| Compound | Symmetry | Theory | Result |
|---|---|---|---|
| Ag2BiCuF8 | P-1, no. 2 | r2SCAN | E_hull 59 meV/atom; cohesive energy per atom 3.39 eV atom⁻¹; D(EF) 0.40 per eV per atom; γ_bare 11.3 mJ/(mol K²); theoretical density 6.30 g/cc; energy of formation including the spin-orbit interaction -1.762 eV atom⁻¹ |
| LaCoIn5 | P4/mmm, no. 123 | r2SCAN | E_hull 16 meV/atom; cohesive energy per atom 3.28 eV atom⁻¹; D(EF) 0.44 per eV per atom; γ_bare 7.21 mJ/(mol K²); theoretical density 7.77 g/cc |
| ZrTaNb2 | P4/mmm, no. 123 | r2SCAN | E_hull 79 meV/atom; cohesive energy per atom 6.55 eV atom⁻¹; D(EF) 1.55 per eV per atom; γ_bare 14.60 mJ/(mol K²); theoretical density 9.88 g/cc; energy of formation including the spin-orbit interaction 0.074 eV atom⁻¹ |
| Sr2Sc2Bi2As | I4/mmm | r2SCAN+rVV10 | E_hull 82 meV/atom; cohesive energy per atom 4.02 eV atom⁻¹; D(EF) 0.74 per eV per atom; γ_bare 12.18 mJ/(mol K²); theoretical density 5.79 g/cc; energy of formation including the spin-orbit interaction -1.075 eV atom⁻¹ |